DFT results

amorphous Al0.56Lu0.33Si0.11O0.622N0.622 by r2SCAN+rVV10 (remark: a learned potential made the glass) -> harmonic lattice specific heat CV at 500 K 0.503 J/(g K), harmonic lattice specific heat CV at 600 K 0.527 J/(g K)
Mo3Bi [#129] by r2SCAN+rVV10 -> volume 19.7 A^3/atom
(NH4)2CuF4·2H2O [#15] by r2SCAN+rVV10 shifted to the HSE06 gap -> static refractive index n(0) 1.44, optical dielectric constant 2.06, RI at 589 nm 1.44, double refraction at long wavelengths 0.038, birefringence (λ = 589 nm) 0.040, Abbe number 90
Ca5Al2Bi [#140] by r²SCAN -> computed E_gap with SO coupling 0.00 eV
La5Ga3 [#130] by r²SCAN -> magnetic moment per atom 0.13 μB per atom
Ti4AgIn5 [#123], (001) surface plane, In-terminated, with Ti, In and Ti beneath by r²SCAN -> E_vac − EF 4.07 eV
Mg14FeCrO16 [#47] by r2SCAN+U shifted to the HSE06 gap -> static refractive index n(0) 1.73, optical dielectric constant 3.00, RI at 589 nm 1.75, double refraction at long wavelengths 0.015, birefringence (λ = 589 nm) 0.022, direct absorption onset at α = 1 μm⁻¹ 3.09 eV
CoTeI [#59] by r2SCAN+rVV10 -> avg. Bader charge (Co) 0.30 e, avg. Bader charge (Te) -0.02 e, avg. Bader charge (I) -0.28 e